Simulation summary

Task: estimate the GGA-PBEsol result for Ba₃SrAu₂O₄Cl₂ in Cm, no. 8.
Answer: conventional cell volume 581.7 Å³ and number of atoms in the cell 24

Task: estimate the LDA result for Li₂ZnGeS₂Se₂ in C2, no. 5.
Answer: conventional cell volume 323.3 Å³ and number of atoms in the cell 16

Task: estimate the r²SCAN+D4 result for La₂HPO₂ in Cmcm, no. 63.
Answer: conventional cell volume (24 atoms) 425.8 Å³

Task: estimate the r²SCAN result for NbIrCuAl in F4̄3m, no. 216.
Answer: conventional cell volume (Z = 4) 233.9 Å³

Task: estimate the r²SCAN result for Hg₂CmF₇ in Aem2, no. 39.
Answer: conventional cell volume (40 atoms) 551.6 Å³

Q: What does GGA-PBEsol give for Al₃PAs₂ in P3m1, no. 156?
A: The conventional cell volume (Z = 1) is 132.4 Å³.

Task: estimate the r²SCAN result for Hf₇Ga₂O₆ in C2/m, no. 12.
Answer: conventional cell volume (Z = 2) 423.6 Å³

Q: What does r²SCAN give for TiFeRh₂ in Fm3̄m, no. 225?
A: The conventional cell volume is 222.9 Å³ and the number of formula units Z is 4.